Calculated properties

Pd3Co (#187) / DFT-r2SCAN / formation energy per atom 0.02 eV atom⁻¹
SnCaS2F (#129) / r2SCAN+rVV10 / formation energy per atom -2.00 eV atom⁻¹
Sr3BaGe2 (#26) / DFT-r2SCAN / formation energy per atom -0.65 eV atom⁻¹
LaTl2RbCl6 (#146) / r2SCAN+rVV10 / formation energy per atom -2.04 eV atom⁻¹
Ga2CuAsS2 (#119) / PET-MAD-S 1.6 (machine-learned potential) / formation energy per atom -0.60 eV atom⁻¹
BaSrCeBiO6 (P-1) / DFT-r2SCAN / formation energy per atom -2.69 eV atom⁻¹
Nb5Ta3 (#229) / DFT-HSE06 / formation energy per atom 0.00 eV atom⁻¹
Sr2NbSbO7 (Cm) / SOGGA11 (remark: doubtful: it includes the strain energy of another functional's geometry) / formation energy per atom -2.13 eV atom⁻¹
Ni3PtFe (#63) / DFT-r2SCAN (remark: doubtful: it includes the strain energy of another functional's geometry) / formation energy per atom -0.15 eV atom⁻¹
Ni2BaAs2 (#12), no spin / DFT-r2SCAN / formation energy per atom -0.75 eV atom⁻¹
Al2ZnCoSc4 (#166) / DFT-r2SCAN (remark: doubtful: it includes the strain energy of another functional's geometry) / formation energy per atom -0.44 eV atom⁻¹
VTi (#6) / DFT-r2SCAN / formation energy per atom 0.02 eV atom⁻¹
Al12FeCr (#38) / DFT-r2SCAN / formation energy per atom -0.09 eV atom⁻¹
BaLaCl4 (C2/c) / r2SCAN+rVV10 / formation energy per atom -2.78 eV atom⁻¹
NiPd11Tl4H3 (P4mm) / DFT-r2SCAN / formation energy per atom -0.23 eV atom⁻¹
Ni5O8 (#12) / r2SCAN+U / formation energy per atom -0.88 eV atom⁻¹